{"formula": "LuVO4 (lutetium vanadium oxide)", "sg": "P4/nbm", "xc": "r2SCAN", "cell volume V [Å³]": 134.2, "number of atoms in the cell": 12}
{"formula": "TaGeW2Si2", "sg": "Amm2", "xc": "r2SCAN", "unit cell volume [Å³]": 180.3, "number of atoms in the cell": 12}
{"formula": "intermetallic TiNiIrZn", "sg": "F-43m", "xc": "r2SCAN", "conventional cell volume (Z = 4) [Å³]": 213.9}
{"formula": "K3Mo2Cl9", "sg": "P63/m", "xc": "r2SCAN+rVV10", "cell volume V [Å³]": 711.5, "number of formula units Z": 2}
{"formula": "Y4SnWS2 (yttrium tin tungsten sulfide)", "sg": "P2/m", "xc": "WC", "unit-cell volume [Å³]": 182.7, "number of atoms in the cell": 8, "volume per atom [Å³]": 22.84}
{"formula": "YCuO3 (yttrium copper oxide)", "sg": "Pbcm", "xc": "r2SCAN", "volume of the conventional unit cell [Å³]": 241.4, "number of formula units Z": 4}
{"formula": "intermetallic Y2PtPdBi2", "sg": "R3m", "xc": "PBEsol", "unit cell volume (hexagonal axes) [Å³]": 437.5, "number of atoms in the cell": 18, "volume per atom [Å³]": 24.30}
{"formula": "Ca2FeCo3Si4 (calcium iron cobalt silicide)", "sg": "C222", "xc": "LDA", "volume of the conventional unit cell [Å³]": 285.1, "number of atoms in the cell": 20, "volume per atom [Å³]": 14.25}